- W3MoSi8 (space group C2/m): PBEsol cell volume 321.4 Å³, number of atoms in the cell 24, volume per atom 13.39 Å³
- zinc sulphide (ZnS) (space group P3m1): r2SCAN cell volume V 782.8 Å³, number of atoms in the cell 40
- Sn3TeSe2 (space group P3m1): r²SCAN+rVV10 unit-cell volume (Z = 1) 171.1 Å³
- Ti3NbCo2 (space group P4/mmm): PET-OMat-S (machine-learned potential) cell volume (6 atoms) 88.00 Å³, volume per atom 14.67 Å³
- In2GaAlAs2P2 (space group Pmm2): LDA volume of the conventional unit cell (16 atoms) 375.2 Å³, volume per atom 23.45 Å³
- Ni2CoAgIn2 (space group Amm2): r2SCAN cell volume 208.3 Å³, number of formula units Z 2
- Zn3In2S6 (space group P3m1): r²SCAN+D3 unit cell volume (Z = 1) 233.5 Å³
- Ca2AlGaN2 (space group I-4m2): PET-MAD-S 1.6 (machine-learned potential) unit cell volume (48 atoms) 765.0 Å³, volume per atom 15.94 Å³
- Mg2CoSn (space group P6_3/mmc): r2SCAN cell volume (Z = 2) 144.2 Å³
- Hg3BeSe4 (space group P-43m): r²SCAN+rVV10 volume of the conventional unit cell 203.8 Å³, number of atoms in the cell 8
- Ag2Cu3 (space group Fmmm): SevenNet-0 (machine-learned potential) unit cell volume (20 atoms) 286.6 Å³, volume per atom 14.33 Å³
- Sr6GeN2 (space group C2/m): PET-OMAD-S (machine-learned potential) unit cell volume 548.4 Å³, number of atoms in the cell 18
- AuLi2Zn (space group F-43m): HSEsol volume of the unit cell 231.9 Å³, number of atoms in the cell 16
- PtWO4 (space group P42/m): r²SCAN+U volume of the conventional unit cell (12 atoms) 218.8 Å³
- HfZrSn2S8 (space group I-4m2): MACE-MPA-0 (machine-learned potential) volume of the unit cell 569.7 Å³, number of formula units Z 2, volume per atom 23.74 Å³
- MgHf5Ni6 (space group Immm): MACE-MPA-0 (machine-learned potential) volume of the unit cell (Z = 2) 385.3 Å³